Computed values

When the (10-2) surface of parawollastonite (CaSiO3) [P21/c] (ending in O (out of Ca2O) over 2 Ca (out of Ca2O) and O) is calculated with DFT-r2SCAN, the surface energy is 0.91 J/m2.